DFT results

According to DFT-r2SCAN, GdBeSi (space group I41md) has a magnetic moment of 7.60 μB per formula unit.
At the DFT-r2SCAN level, EuGd2Se4 (space group I-42d) (remark: the magnetic order is undecided) shows a magnetic moment of 0.00 μB per formula unit.
At the DFT-r2SCAN level, ThSi2N2 (space group P-3m1) shows a magnetic moment of 0.00 μB per formula unit.
At the DFT-PBEsol level, Ti2NbSn (space group Fm-3m) shows a magnetic moment of 0.00 μB per formula unit.
At the DFT-r2SCAN level, CsBF4 (space group P4/nbm) shows a magnetic moment of 0.00 μB per formula unit.
At the DFT-r2SCAN level, WReSi (space group Pnma) shows a magnetic moment of 0.00 μB per formula unit.
At the DFT-r2SCAN level, Lu6BeI12 (space group R-3) shows a magnetic moment of 0.00 μB per formula unit.
According to DFT-PBEsol, PrCu2Al3 (space group P6/mmm) (remark: 4f moments left out) has a magnetic moment of 0.00 μB per formula unit.
According to r2SCAN+rVV10, Sn2SiO4 (space group Cmcm) has a magnetic moment of 0.00 μB per formula unit.
According to r2SCAN+rVV10, Mn5Ge3 (space group P63/mcm) has a magnetic moment of 15.15 μB per formula unit.
At the DFT-PBEsol level, NaScMn2O6 (space group I-42m) (remark: not the ground state) shows a magnetic moment of 6.0 μB per formula unit.
At the r2SCAN+rVV10 level, C4H4CuO6 (space group P21212) shows a magnetic moment of 1.00 μB per formula unit.
According to DFT-r2SCAN, Ta4Nb3 (space group R-3m) has a magnetic moment of 0.00 μB per formula unit.
At the r2SCAN+rVV10 level, Fr2RaSrBi2 (space group Pmc21) shows a magnetic moment of 0.00 μB per formula unit.
At the DFT-r2SCAN level, HfZrN (space group Pmn21) shows a magnetic moment of 0.00 μB per formula unit.
At the LDA+U level, MnZnTe2 (space group P-4m2) shows a magnetic moment of 0.00 μB per formula unit.
According to DFT-PBE, K4EuMgTe4 (space group I222) has a magnetic moment of 7.0 μB per formula unit.
According to DFT (LDA), VIrCoNi (space group Pmmm) has a magnetic moment of 0.62 μB per formula unit.
At the DFT-r2SCAN level, Ca3Y2Sb4 (space group P212121) shows a magnetic moment of 0.00 μB per formula unit.
According to optB88-vdW, CoNi6Cu (space group P4/mmm) (remark: other calculations of this phase find no net moment) has a magnetic moment of 4.91 μB per formula unit.
At the DFT-r2SCAN level, Ni2V2O7 (space group P21/c) shows a magnetic moment of 0.00 μB per formula unit.
At the DFT-r2SCAN level, Sr10Al4Si6O (space group Immm) shows a magnetic moment of 0.00 μB per formula unit.
According to WC, D022 VPt3 (space group I4/mmm) (remark: other calculations of this phase find no net moment) has a magnetic moment of 0.55 μB per formula unit.
According to rev-vdW-DF2, NaCa3F6 (space group R-3m) has a magnetic moment of 0.00 μB per formula unit.
At the SOGGA level, AgCoP (space group P4/nmm) shows a magnetic moment of 0.43 μB per formula unit.
At the DFT-HSE06 level, Li2SrCu2P2 (space group P63/mmc) shows a magnetic moment of 0.00 μB per formula unit.
According to DFT-r2SCAN, Cs3TiS3 (space group Cmce) has a magnetic moment of 0.00 μB per formula unit.
At the DFT-r2SCAN level, LiGdPtSn (space group F-43m) shows a magnetic moment of 0.00 μB per formula unit.
At the DFT-r2SCAN level, Sr3Ta4O12F2 (space group R-3m) shows a magnetic moment of 0.00 μB per formula unit.
At the r2SCAN+U level, NiMnO3 (space group Pnnm) shows a magnetic moment of 0.00 μB per formula unit.
At the DFT-r2SCAN level, Sr2Pd3Pt (space group R-3m) shows a magnetic moment of 0.00 μB per formula unit.
At the DFT-PBE level, Pd5Au2Tl (space group P4/mmm) shows a magnetic moment of 0.00 μB per formula unit.